First-principles data

formula	symmetry	functional	result
3C-GaP	-	GGA-PBEsol	cell volume V 160.7 Å³; number of formula units Z 4
In₄NPAs₂	Cm	LDA	volume of the conventional unit cell (Z = 2) 377.6 Å³; volume per atom 23.60 Å³
Rb2KCdF6	P-1	r²SCAN	unit-cell volume 189.2 Å³; number of atoms in the cell 10; volume per atom 18.92 Å³
B₉C₂N₉	Cm	r2SCAN+rVV10	volume of the unit cell (Z = 6) 1058 Å³